DFT results

Compound & Space group & Case & Functional & Sommerfeld coefficient γ [mJ/(mol K²)] \\
\hline
Mn2C & Pnnm, orthorhombic & +1.6% strain along [010], no Poisson relaxation & PBEsol+DMFT & 25.521 \\